{"compound": "GaIn2As3", "space_group": "Cmc21, #36", "method": "DFT-r2SCAN", "cell volume [Å³]": 635.9, "number of formula units Z": 4, "volume per atom [Å³]": 26.50}
{"compound": "CuAu-I-type NiMn", "method": "DFT-r2SCAN", "unit cell volume (Z = 1) [Å³]": 24.07, "volume per atom [Å³]": 12.03}
{"compound": "GaNb4S8", "space_group": "F-43m", "method": "DFT-HSE06", "unit cell volume (52 atoms) [Å³]": 997.4}
{"compound": "Sn2Pb4Se5Te", "space_group": "P3m1, #156", "method": "DFT-HSE06", "volume of the conventional unit cell (12 atoms) [Å³]": 354.5}